r2SCAN+rVV10 with HSE06 band edges run on Fm-3m CaO(100) on Pm-3m BaSnO3(100) finished: ΔE_v (film relative to the substrate) = 0.665 eV, ΔE_c (film relative to the substrate) = 3.39 eV